DFT results

Within r2SCAN, ordered Sr0.5Ca0.5AgZn (space group P-3m1) (remark: metallic, and in good metals electrons carry most of the heat) is found to have a ratio of bulk modulus to shear modulus of 2.73, a longitudinal sound velocity vL of 3.51 km/s, a speed of sound (transverse waves) of 1.74 km/s, a mean sound velocity vm of 1.96 km/s, a θD of 201 K and a minimum lattice thermal conductivity κ_min of 0.47 W/(m K).
Zr3NiPt2Al3 (space group P-62m) was studied in r2SCAN (remark: metallic, and in good metals electrons carry most of the heat), where its ratio of bulk modulus to shear modulus equals 2.03, its longitudinal sound velocity vL equals 5.55 km/s, its speed of sound (transverse waves) equals 3.03 km/s, its mean sound velocity vm equals 3.38 km/s, its θD equals 390 K and its minimum lattice thermal conductivity κ_min equals 0.97 W/(m K).
K2MnF4 (space group I4/mmm) was studied in r2SCAN+U, where its ratio of bulk modulus to shear modulus equals 2.23, its longitudinal sound velocity vL equals 5.08 km/s, its speed of sound (transverse waves) equals 2.69 km/s, its mean sound velocity vm equals 3.01 km/s, its θD equals 352 K and its minimum lattice thermal conductivity κ_min equals 0.90 W/(m K).
Within r2SCAN, wurtzite-stannite Cu2MnGeSe4 is found to have a ratio of bulk modulus to shear modulus of 2.64, a longitudinal sound velocity vL of 4.25 km/s, a speed of sound (transverse waves) of 2.14 km/s, a mean sound velocity vm of 2.39 km/s, a θD of 253 K and a minimum lattice thermal conductivity κ_min of 0.60 W/(m K).
BaTh(PO4)2 (space group C2/c) was studied in r2SCAN, where its ratio of bulk modulus to shear modulus equals 2.91, its longitudinal sound velocity vL equals 4.38 km/s, its speed of sound (transverse waves) equals 2.13 km/s, its mean sound velocity vm equals 2.39 km/s, its θD equals 298 K and its minimum lattice thermal conductivity κ_min equals 0.84 W/(m K).
BaSr5As4 (space group C2/m) was studied in r2SCAN+rVV10, where its ratio of bulk modulus to shear modulus equals 1.96, its longitudinal sound velocity vL equals 3.65 km/s, its speed of sound (transverse waves) equals 2.01 km/s, its mean sound velocity vm equals 2.24 km/s, its θD equals 208 K and its minimum lattice thermal conductivity κ_min equals 0.41 W/(m K).
Within r2SCAN+U, Ca3YV4O12 (space group Pm) (remark: metallic, and in good metals electrons carry most of the heat) is found to have a ratio of bulk modulus to shear modulus of 1.86, a longitudinal sound velocity vL of 8.48 km/s, a speed of sound (transverse waves) of 4.74 km/s, a mean sound velocity vm of 5.28 km/s, a θD of 710 K and a minimum lattice thermal conductivity κ_min of 2.0 W/(m K).
CaLa2CoO6 (space group P-1) was studied in r2SCAN+U, where its ratio of bulk modulus to shear modulus equals 2.70, its longitudinal sound velocity vL equals 5.83 km/s, its speed of sound (transverse waves) equals 2.90 km/s, its mean sound velocity vm equals 3.26 km/s, its θD equals 414 K and its minimum lattice thermal conductivity κ_min equals 1.2 W/(m K).
Co3O3(PO4) (space group R3m) was studied in r2SCAN+U, where its ratio of bulk modulus to shear modulus equals 2.98, its longitudinal sound velocity vL equals 7.28 km/s, its speed of sound (transverse waves) equals 3.51 km/s, its mean sound velocity vm equals 3.94 km/s, its θD equals 526 K and its minimum lattice thermal conductivity κ_min equals 1.6 W/(m K).
Within r2SCAN, Ni2VS4 (space group Imma) (remark: metallic, and in good metals electrons carry most of the heat) is found to have a ratio of bulk modulus to shear modulus of 1.89, a longitudinal sound velocity vL of 5.78 km/s, a speed of sound (transverse waves) of 3.22 km/s, a mean sound velocity vm of 3.58 km/s, a θD of 424 K and a minimum lattice thermal conductivity κ_min of 1.1 W/(m K).
CaMgIn6 (space group P-6m2) was studied in r2SCAN (remark: metallic, and in good metals electrons carry most of the heat), where its ratio of bulk modulus to shear modulus equals 6.35, its longitudinal sound velocity vL equals 2.87 km/s, its speed of sound (transverse waves) equals 1.04 km/s, its mean sound velocity vm equals 1.18 km/s, its θD equals 119 K and its minimum lattice thermal conductivity κ_min equals 0.32 W/(m K).
Within r2SCAN, YNiGa3Ge (space group I4mm) (remark: metallic, and in good metals electrons carry most of the heat) is found to have a ratio of bulk modulus to shear modulus of 2.09, a longitudinal sound velocity vL of 4.71 km/s, a speed of sound (transverse waves) of 2.55 km/s, a mean sound velocity vm of 2.84 km/s, a θD of 327 K and a minimum lattice thermal conductivity κ_min of 0.81 W/(m K).